First-principles data

When BaMg2Hf2O7 (space group I4/mmm, No. 139) is calculated with r2SCAN shifted to the HSE06 gap, the refractive index at long wavelengths is 1.92, the electronic permittivity is 3.70, the refractive index at 589 nm is 1.95, the birefringence at long wavelengths is 0.016, the birefringence at 589 nm is 0.019 and the Abbe number is 46.
We ran r2SCAN shifted to the HSE06 gap on Na2CuInF8 (space group P-1, No. 2) and found that its refractive index at long wavelengths is 1.58, its electronic permittivity is 2.48, its refractive index at 589 nm is 1.63, its birefringence at long wavelengths is 0.273, its birefringence at 589 nm is 0.351 and its Abbe number is 12.
We ran r2SCAN+rVV10 shifted to the HSE06 gap on GdNHBr (space group P6_3mc, No. 186) and found that its refractive index at long wavelengths is 2.02, its electronic permittivity is 4.09, its refractive index at 589 nm is 2.07, its birefringence at long wavelengths is 0.110, its birefringence at 589 nm is 0.122 and its Abbe number is 34.
When CsLiTiCl6 (space group P312, No. 149) is calculated with r2SCAN+rVV10 shifted to the HSE06 gap, the refractive index at long wavelengths is 1.79, the electronic permittivity is 3.19, the refractive index at 589 nm is 1.86, the birefringence at long wavelengths is 0.005, the birefringence at 589 nm is 0.013 and the Abbe number is 14.
When KBa4Bi3O (space group I4/mcm) is calculated with r2SCAN+rVV10 shifted to the HSE06 gap, the refractive index at long wavelengths is 2.83, the electronic permittivity is 8.02, the refractive index at 589 nm is 3.79, the birefringence at long wavelengths is 0.093, the birefringence at 589 nm is 0.734 and the onset of direct absorption at 1 per μm is 1.57 eV.
Experiment gives Cs2PuCl6 (P-3m1) a refractive index of 1.699 (at 589 nm, least principal value). When Cs2PuCl6 (space group Fm-3m) is calculated with r2SCAN+rVV10 shifted to the HSE06 gap, the refractive index at long wavelengths is 1.72, the electronic permittivity is 2.95, the refractive index at 589 nm is 1.75, the Abbe number is 35, the onset of direct absorption at 1 per μm is 3.50 eV and the calculated onset above band gap is 0.35 eV.
When zinc aluminum telluride (space group I-4, No. 82) is calculated with r2SCAN shifted to the HSE06 gap + SOC, the refractive index at long wavelengths is 2.71, the electronic permittivity is 7.37, the refractive index at 589 nm is 2.99, the birefringence at long wavelengths is 0.003, the birefringence at 589 nm is 0.011 and the onset of direct absorption at 1 per μm is 2.45 eV.
We ran r2SCAN shifted to the HSE06 gap on LuPaO4 (space group P4/mmm, No. 123) and found that its refractive index at long wavelengths is 2.15, its electronic permittivity is 4.64, its refractive index at 589 nm is 2.20, its birefringence at long wavelengths is 0.039, its birefringence at 589 nm is 0.045 and its Abbe number is 34.